LDA run on YCo2Ag in P4/mmm finished: unit-cell volume = 58.76 Å³, number of atoms in the cell = 4
r²SCAN+rVV10 run on La3HfBi5 in P63/mcm finished: unit-cell volume (18 atoms) = 542.5 Å³, volume per atom = 30.14 Å³
PBEsol run on Ga2AsSb in I-42d finished: unit-cell volume = 406.9 Å³, number of formula units Z = 4
r²SCAN run on KNb3S6 in P-6m2 finished: unit-cell volume = 201.8 Å³, number of atoms in the cell = 10
MACE-MPA-0 (machine-learned potential) run on VCr2Fe6 in Immm finished: unit-cell volume = 214.2 Å³, number of formula units Z = 2, volume per atom = 11.90 Å³
r²SCAN run on Sc3CuC2 in P63/mmc finished: unit-cell volume = 182.4 Å³, number of atoms in the cell = 12
r²SCAN+SOC run on LaPdGa2Si in Imm2 finished: unit-cell volume = 189.8 Å³, number of formula units Z = 2, volume per atom = 18.98 Å³
r²SCANh run on B2 YAu in Pm-3m finished: unit-cell volume (2 atoms) = 46.00 Å³
PBEsol run on Ag2HgCl2Br2 in C2 finished: unit-cell volume = 405.2 Å³, number of formula units Z = 2
PBE0 run on rutile manganous fluoride in P42/mnm finished: unit-cell volume = 79.44 Å³, number of formula units Z = 2, volume per atom = 13.24 Å³
r²SCAN run on CaYOF3 in R3m finished: unit-cell volume (hexagonal axes, 18 atoms) = 237.1 Å³, volume per atom = 13.17 Å³
r²SCAN run on Mg2ZnSeS2 in Cmc21 finished: unit-cell volume (Z = 4) = 546.0 Å³